1. CaIn4MgO8 (Pm): HSE06 hole mass (harmonic mean over directions) 2.615 m_e
2. Al2Ga3InN6 (P3m1): PBEsol hole mass (harmonic mean over directions) 0.632 m_e, shear modulus (Hill average) 95.04 GPa, Young's modulus (Hill average) 242.4 GPa, elastic constant C11 316.6 GPa, elastic constant C12 120.1 GPa
3. AsInO3 (Pnma): GAM hole mass (harmonic mean over directions) 2.287 m_e
4. WCl6 (R-3), at 1.5 GPa: r2SCAN+D3(BJ) hole mass (harmonic mean over directions) 0.972 m_e
5. Be2Hg2STe3 (Pmm2): GLLB-SC hole mass (harmonic mean over directions) 0.177 m_e
6. C6H18Cr2N12 (R-3), -0.8% uniaxial strain along [1-100]: r2SCAN+rVV10 (remark: doubtful) hole mass (harmonic mean over directions) 6.259 m_e
7. K2PbSnP2 (P3m1): PBEsol hole mass (harmonic mean over directions) 0.421 m_e, shear modulus (Hill average) 17.30 GPa, Young's modulus (Hill average) 43.00 GPa, elastic constant C11 59.84 GPa, elastic constant C12 18.24 GPa
8. H6Li2O3S (Amm2): rev-vdW-DF2 hole mass (harmonic mean over directions) 1.227 m_e
9. HgMg2Te5Zn2 (I-4m2): r2SCAN+D4 hole mass (harmonic mean over directions) 0.320 m_e
10. Fe4GeSiTi2 (P4/nmm), 2 + 2 superlattice: PBEsol (remark: doubtful: the gap is so narrow that the bands may be inverted) hole mass (harmonic mean over directions) 0.292 m_e
11. RbNaTeI6 (P312): r2SCAN (remark: doubtful: two programs disagree under PBEsol) hole mass (harmonic mean over directions) 3.776 m_e
12. LaO4Ta (I41/a), at 10 GPa: r2SCAN hole mass (harmonic mean over directions) 2.123 m_e
13. H4KNS4W (I-4): rVV10 (remark: doubtful) hole mass (harmonic mean over directions) 2.484 m_e
14. BeMg2Se4Sn (C2/m): MS1 hole mass (harmonic mean over directions) 0.433 m_e
15. Al2In3PSb4 (Cm): r2SCAN hole mass (harmonic mean over directions) 0.121 m_e
16. H4P3Ra4Sb (R3m): r2SCAN hole mass (harmonic mean over directions) 0.331 m_e
17. Ba3Ge2O6Sr (P-3m1), +2% biaxial strain in the (10-10) plane: rMS-RPBEl hole mass (harmonic mean over directions) 1.003 m_e
18. AlLa2O6Sc (P-6m2): r2SCAN+D3(BJ)-ATM hole mass (harmonic mean over directions) 1.515 m_e
19. Al4AsGaSb4 (Imm2), at 2 GPa: revTPSS hole mass (harmonic mean over directions) 0.184 m_e
20. tetragonal FLaSe: LDA hole mass (harmonic mean over directions) 0.472 m_e
21. BiNbO4 (Cmc21): WC hole mass (harmonic mean over directions) 1.443 m_e
22. KNaSe (P4/nmm): r2SCAN (remark: doubtful) hole mass (harmonic mean over directions) 1.428 m_e
23. Br2I2OW (P1): rev-vdW-DF2 (remark: doubtful) hole mass (harmonic mean over directions) 0.493 m_e
24. spinel-type Li2MoO4: LDA (remark: doubtful) hole mass (harmonic mean over directions) 1.847 m_e
25. BMgNaO3 (P-1): PBEsol (remark: doubtful) hole mass (harmonic mean over directions) 3.945 m_e
26. GePbS6Se2Zr2 (Cm): vdW-DF3-opt1 hole mass (harmonic mean over directions) 0.414 m_e
27. Cl2CrF2K (P4/mmm): r2SCAN (remark: not the ground state; doubtful) hole mass (harmonic mean over directions) 2.994 m_e
28. C6H6N2O2 (Pna21), at 4 GPa: rVV10 (remark: doubtful) hole mass (harmonic mean over directions) 5.551 m_e
29. C6H8Cl2N2Pd (P2/c): rVV10 hole mass (harmonic mean over directions) 1.136 m_e
30. Cl4Si (I-43m), at 1 GPa: r2SCAN+D3(BJ) hole mass (harmonic mean over directions) 1.697 m_e
31. C3Lu3Sc (Cc): r2SCAN hole mass (harmonic mean over directions) 0.203 m_e, shear modulus (Hill average) 49.00 GPa, Young's modulus (Hill average) 127.0 GPa, energy of mixing from Sc4C3 and Lu4C3 in the I-43d structure 8.274 meV/atom, Poisson's ratio (Hill average) 0.296, longitudinal speed of sound in a polycrystal 4.214 km/s
32. CrSe4Te2W2 (P3m1): LDA hole mass (harmonic mean over directions) 1.602 m_e